DFT results

When Al2Te2Se in Cmc21 is calculated with HSE06, the computed band gap is 1.63 eV. When SiN2 in Pa-3 is calculated with GW (G0W0@r2SCAN), the computed band gap is 7.26 eV.